{"formula": "BaCa₂Sn", "sg": "Cmcm", "xc": "r²SCAN", "elastic constant (C11) [GPa]": 45.0, "elastic constant (C12) [GPa]": 14.2, "elastic constant (C13) [GPa]": 26.0, "elastic constant (C22) [GPa]": 44.9, "elastic constant (C23) [GPa]": 9.2, "elastic constant (C33) [GPa]": 26.2}
{"formula": "Sr2Zn3Ga5", "sg": "P-4m2", "xc": "r²SCAN", "elastic constant (C11) [GPa]": 100, "elastic constant (C12) [GPa]": 28.1, "elastic constant (C13) [GPa]": 41.6, "elastic constant (C33) [GPa]": 104, "elastic constant (C66) [GPa]": 32.1}
{"formula": "Mn₃CrSe₆", "sg": "R-3", "xc": "r²SCAN", "elastic constant (C11) [GPa]": 96.4, "elastic constant (C12) [GPa]": 35.5, "elastic constant (C13) [GPa]": 32.7, "elastic constant (C33) [GPa]": 70.4, "elastic constant (C44) [GPa]": 24.4, "elastic constant (C14) [GPa]": 0.5}
{"formula": "TiVSnC", "sg": "P-3m1", "xc": "r²SCAN", "elastic constant (C11) [GPa]": 263, "elastic constant (C12) [GPa]": 97.1, "elastic constant (C13) [GPa]": 86.0, "elastic constant (C33) [GPa]": 283, "elastic constant (C44) [GPa]": 100, "elastic constant (C14) [GPa]": -2.0}
{"formula": "PdSe₂S₂", "sg": "P-1", "xc": "r²SCAN", "elastic constant (C44) [GPa]": 28.3, "elastic constant (C55) [GPa]": 18.6, "elastic constant (C66) [GPa]": 20.6, "elastic constant (C14) [GPa]": 8.0, "elastic constant (C15) [GPa]": -1.3, "elastic constant (C16) [GPa]": 4.8}
{"formula": "Cs₂Mg(H₂P₂O₇)₂·2H₂O", "sg": "P-1", "xc": "r²SCAN", "elastic constant (C11) [GPa]": 72.0, "elastic constant (C12) [GPa]": 11.2, "elastic constant (C13) [GPa]": 7.7, "elastic constant (C22) [GPa]": 50.2, "elastic constant (C23) [GPa]": 11.1, "elastic constant (C33) [GPa]": 52.9}
{"formula": "Ca₈NiZn₂", "sg": "C2/m", "xc": "r²SCAN", "elastic constant (C46) [GPa]": -2.2}
{"formula": "LiPb₂B₅O₁₀", "sg": "P2₁/m", "xc": "r²SCAN", "elastic constant (C44) [GPa]": 29.5, "elastic constant (C55) [GPa]": 15.5, "elastic constant (C66) [GPa]": 34.4, "elastic constant (C15) [GPa]": 5.3, "elastic constant (C25) [GPa]": 4.9, "elastic constant (C35) [GPa]": -5.7}
{"formula": "BaMnP₂Se₈", "sg": "P-3", "xc": "r²SCAN+rVV10", "elastic constant (C11) [GPa]": 76.8, "elastic constant (C12) [GPa]": 18.5, "elastic constant (C13) [GPa]": 17.9, "elastic constant (C33) [GPa]": 57.4, "elastic constant (C44) [GPa]": 23.1, "elastic constant (C14) [GPa]": 5.2}
{"formula": "Ag4In5Ga2", "sg": "P-1", "xc": "r²SCAN", "elastic constant (C44) [GPa]": 12.8, "elastic constant (C55) [GPa]": 6.2, "elastic constant (C66) [GPa]": 12.6, "elastic constant (C14) [GPa]": -3.7, "elastic constant (C15) [GPa]": -1.4, "elastic constant (C16) [GPa]": 0.0}
{"formula": "Mg₂InGe", "sg": "P2₁/m", "xc": "r²SCAN", "elastic constant (C44) [GPa]": 27.5, "elastic constant (C55) [GPa]": 25.7, "elastic constant (C66) [GPa]": 20.2, "elastic constant (C15) [GPa]": 1.0, "elastic constant (C25) [GPa]": 2.4, "elastic constant (C35) [GPa]": 1.6}
{"formula": "BiSnF₇", "sg": "P2₁/c", "xc": "r²SCAN", "elastic constant (C11) [GPa]": 76.9, "elastic constant (C12) [GPa]": 21.8, "elastic constant (C13) [GPa]": 37.8, "elastic constant (C22) [GPa]": 51.4, "elastic constant (C23) [GPa]": 34.8, "elastic constant (C33) [GPa]": 87.0}